Calculated properties

formula  theory  density [g/cm³]  energy above competing phases [meV/atom]  cohesive energy [eV/atom]  states at Fermi level [per eV per atom]
ζ-Ti₄N₃  DFT (r2SCAN)  5.19  21  6.48  0.50